crystal & method & shortest distance across [Å] & interface dipole [eV] \\
\hline
Ir(110)/AgCuS(010) interface & r²SCAN+rVV10 & 2.27 & -0.29 \\